1. 3R delafossite YCuO2: GAM volume of the conventional unit cell (hexagonal axes, Z = 3) 192.0 Å³
2. AlB2-type yttrium diboride: LDA unit cell volume (Z = 1) 34.58 Å³
3. C15H10Cl3NO2 (P-1): r2SCAN+rVV10 cell volume V 679.5 Å³, number of formula units Z 2, volume per atom 10.96 Å³
4. cesium hydrogen sulfide (CsHS) (P2_1/m): r2SCAN+D3(BJ)-ATM unit-cell volume 181.8 Å³, number of atoms in the cell 6, volume per atom 30.30 Å³
5. ordered LaPd2Zn0.5Hg1.5 (C222): MACE-MPA-0 (machine-learned potential) cell volume 443.4 Å³, number of atoms in the cell 20
6. BeB (P2_13): r²SCAN unit cell volume (Z = 4) 56.24 Å³
7. Zr3N2 (R-3m): HSE06 unit cell volume (hexagonal axes, Z = 3) 215.5 Å³, volume per atom 14.37 Å³
8. CsCaSbCl6 (P312): PET-OMat-S (machine-learned potential) unit cell volume 341.3 Å³, number of atoms in the cell 9
9. Pb3Ge13 (P3m1): MACE-MPA-0 (machine-learned potential) unit-cell volume 424.3 Å³, number of atoms in the cell 16
10. molybdenum disulphide (MoS2) (P6_3/mmc): HSE06+D3 conventional cell volume 99.78 Å³, number of formula units Z 2
11. AmCl3 (P63/m): MS-PBEl cell volume V 207.4 Å³, number of atoms in the cell 8
12. Cs2ZnHfS4 (Fddd): r²SCAN volume of the conventional unit cell 2107 Å³, number of formula units Z 8
13. AgCu2TaS4 (P-42m): r2SCANh unit cell volume (8 atoms) 184.9 Å³
14. Nb4InSiC2 (P-6m2): BEEF-vdW unit-cell volume (8 atoms) 120.0 Å³
15. Ba3MgCd5As6 (I-4m2): HSEsol volume of the unit cell 763.5 Å³, number of atoms in the cell 30
16. zinc-blende boron phosphide: PBE conventional cell volume 94.03 Å³, number of atoms in the cell 8
17. Sr5Se4Te (I4/m): r2SCAN+rVV10 volume of the conventional unit cell 637.4 Å³, number of formula units Z 2
18. ordered BaHf0.5Zr0.5O3 (Fm-3m): r²SCAN cell volume V 588.8 Å³, number of atoms in the cell 40
19. ZrWSe4 (P4/mmm): PET-OMat-S (machine-learned potential) volume of the unit cell (Z = 1) 133.2 Å³, volume per atom 22.21 Å³
20. TiCo3Zn2 (P4/mmm): PBEsol unit cell volume (Z = 1) 69.97 Å³
21. Fe2CoPd3Ni2 (Pmmm): EAM (force field) volume of the unit cell 102.3 Å³, number of atoms in the cell 8
22. silver chromium disulfide (AgCrS2) (C2/m): MACE-MPA-0 (machine-learned potential) (remark: doubtful) conventional cell volume 160.2 Å³, number of atoms in the cell 8
23. CrCo3S6 (R-3): MACE-MPA-0 (machine-learned potential) volume of the conventional unit cell (hexagonal axes) 460.3 Å³, number of formula units Z 3
24. CaMgBiAs (I4/mmm): r2SCAN+rVV10 volume of the unit cell (16 atoms) 418.1 Å³, volume per atom 26.13 Å³
25. TiMoAl2 (P4/mmm): r2SCAN+rVV10 cell volume 61.92 Å³, number of atoms in the cell 4
26. BaCa3Ir (Pm-3m): r²SCAN unit cell volume (5 atoms) 184.0 Å³, volume per atom 36.80 Å³
27. HfZr2SiO8 (P-4m2): PBEsol cell volume V (Z = 1) 126.3 Å³, volume per atom 10.53 Å³
28. Hf3SnO8 (I-42m): rVV10+U unit cell volume (24 atoms) 280.1 Å³
29. CdHgCl4 (C2/m): PET-OMAD-S+D3(BJ) (machine-learned potential) unit-cell volume 284.2 Å³, number of formula units Z 2
30. VPd2 (Immm): MEAM (force field) unit cell volume 86.66 Å³, number of atoms in the cell 6
31. CuGaOSe (P2_1/c): r²SCAN volume of the conventional unit cell 281.1 Å³, number of atoms in the cell 16
32. Ti3Sn5 (Pmmm): PBEsol volume of the conventional unit cell (8 atoms) 164.3 Å³